Simulation summary

[r2SCAN+D3(BJ)] AgAuS2 (C2/m): lowest zone-center optical phonon frequency (negative if imaginary) = 41.09 cm-1
[r²SCAN] AgAu2Bi2 (P4/mbm): Ag-site Vzz = 6.92 ×10²¹ V/m², ηQ(Ag) = 0.00, Bi-site Vzz = 5.37 ×10²¹ V/m², magnitude of e²qQ/h at the Bi site = 54.8 MHz, highest-frequency Bi NQR line = 9.06 MHz